First-principles data

Formula	System	Method	Remark	Result	lab value
Zn2V2O7 (111) (C2/m) covered by LuPd (100) (Pm-3m)	-	r2SCAN+rVV10 with HSE06 band edges	this method failed a lab check: a barrier's change between two metals on one substrate	Φ_Bn 0.38 eV; Φ_Bp 3.07 eV	-
AlSb (110) (F-43m) covered by VIr3 (110) (Pm-3m)	-	r2SCAN+rVV10 with HSE06 band edges	this method failed a lab check: a barrier's change between two metals on one substrate	Φ_Bn 1.05 eV; Φ_Bp 0.50 eV	-
BaSiN2 (010) (Cmce) covered by Sr (0001) (P63/mmc)	-	r2SCAN+rVV10 with HSE06 band edges	this method failed a lab check: a barrier's change between two metals on one substrate	Φ_Bn 1.67 eV; Φ_Bp 2.46 eV	-
4H SiC (11-20) covered by PtSn (10-10) (P63/mmc)	-	r2SCAN+rVV10 with HSE06 band edges	this method failed a lab check: a barrier's change between two metals on one substrate	Φ_Bn 1.71 eV; Φ_Bp 1.43 eV	-
GeO2 (100) (P42/mnm) covered by Ni (110) (Fm-3m)	-	r2SCAN+rVV10 with HSE06 band edges	this method failed a lab check: a barrier's change between two metals on one substrate	Φ_Bn 0.817 eV; Φ_Bp 2.93 eV	-
Na2Te (111) (Fm-3m) covered by Ag (111) (Fm-3m)	-	r2SCAN+rVV10 with HSE06 band edges	this method failed a lab check: a barrier's change between two metals on one substrate	Φ_Bn 0.814 eV; Φ_Bp 1.91 eV	-
BaMg2Sb2 (0001) (P-3m1) covered by Pt (111) (Fm-3m)	-	r2SCAN+rVV10 with HSE06 band edges	this method failed a lab check: a barrier's change between two metals on one substrate	Φ_Bn 0.468 eV; Φ_Bp 0.698 eV	-
Ti3SiC2 in contact with CdS (10-10)	-	r2SCAN with HSE06 band edges	this method failed a lab check: a barrier's change between two contacts on one III–V crystal; this method failed a lab check: a barrier's change between two nitrides or other such compounds on Si or Ge	Φ_Bn 0.04 eV; Φ_Bp 2.12 eV	-
Pm-3m RuAl(110) on F-43m LiAlSi(110)	-	r2SCAN+rVV10 with HSE06 band edges	this method failed a lab check: a barrier's change between two metals on one substrate	Φ_Bn 0.16 eV; Φ_Bp 0.31 eV	-
HfO2 (111) (Fm-3m) covered by TbMg (111) (Pm-3m), fit 2	-	r2SCAN+rVV10 with HSE06 band edges	this method failed a lab check: a barrier's change between two metals on one substrate; 4f levels left out	Φ_Bn 0.781 eV; Φ_Bp 4.65 eV	-
WIr in contact with diamond (001)	-	r2SCAN with HSE06 band edges	this method failed its lab check	Φ_Bn 4.41 eV; Φ_Bp 0.89 eV	-
HfNi2Ga on 3C-SiC(001)	-	r2SCAN with HSE06 band edges	this method failed its lab check	Φ_Bn 0.78 eV; Φ_Bp 1.44 eV	-
monolayer Sb2Te3 on Pt(111)	-	r2SCAN+rVV10 with HSE06 band edges	this method failed a lab check: a barrier's change between two contacts, against spectra	Φ_Bn 0.017 eV; Φ_Bp 0.717 eV	-
(101)-oriented NiSi contact on (111)-oriented silicon, with sulfur substituted for silicon at the interface	1.95 × 10¹⁴ atoms per square centimeter	HSE06 hybrid DFT	an idealized interface; the same calculation in r2SCAN failed its lab check	electron barrier height 0.40 eV; φ_B,p 0.76 eV	-
amorphous LaScO3 on 4H-SiC	-	r2SCAN with hybrid band edges	a learned potential made the glass; this method failed a lab check: barrier for electrons	conduction band offset (LaScO3 minus 4H-SiC) 0.0300 eV	-
ZnTe (110) (F-43m) covered by Cu (110) (Fm-3m)	-	r2SCAN+rVV10 with HSE06 band edges	this method failed a lab check: a barrier's change between two metals on one substrate	Φ_Bn 0.955 eV; Φ_Bp 1.08 eV	-
EuSi2 in contact with GaSb (110)	-	r2SCAN with HSE06 band edges	this method failed a lab check: a barrier's change between two contacts on one III–V crystal; this method failed a lab check: a barrier's change between two nitrides or other such compounds on Si or Ge	Φ_Bn 0.39 eV; Φ_Bp 0.15 eV	-
Pt(111) on ZnO(11−20) (wurtzite structure)	-	r2SCAN+rVV10 with HSE06 band edges	-	Φ_Bn 0.60 eV	Pt on ZnO: Schottky barrier for electrons 0.75 eV (300 K, vacuum cleaved, photoresponse)
La2SiO5 (010) (P21/c) covered by LuRh2 (111) (Fd-3m)	-	r2SCAN+rVV10 with HSE06 band edges	this method failed a lab check: a barrier's change between two metals on one substrate	Φ_Bn 1.74 eV; Φ_Bp 4.51 eV	-
BAs (110) (F-43m) covered by Ti2GaC (0001) (P63/mmc)	-	r2SCAN+rVV10 with HSE06 band edges	this method failed a lab check: a barrier's change between two metals on one substrate	Φ_Bn 1.17 eV; Φ_Bp 0.589 eV	-
monolayer ZrS3 on Pt(111)	-	r2SCAN+rVV10 with HSE06 band edges	this method failed a lab check: a barrier's change between two contacts, against spectra	Φ_Bn 0.219 eV; Φ_Bp 1.80 eV	-
ZnGa2S4 (100) (I-4) covered by HfSiS (001) (P4/nmm)	-	r2SCAN+rVV10 with HSE06 band edges	this method failed a lab check: a barrier's change between two metals on one substrate	Φ_Bn 0.449 eV; Φ_Bp 3.12 eV	-
RuP2 (101) (Pnnm) covered by Pt (100) (Fm-3m)	-	r2SCAN+rVV10 with HSE06 band edges	this method failed a lab check: a barrier's change between two metals on one substrate	Φ_Bn 0.63 eV; Φ_Bp 0.41 eV	-
P6/mmm YSi2(10-10) on P213 FeSi(100)	-	r2SCAN+rVV10 with HSE06 band edges	this method failed a lab check: a barrier's change between two metals on one substrate	Φ_Bn 0.776 eV; Φ_Bp 0.680 eV	-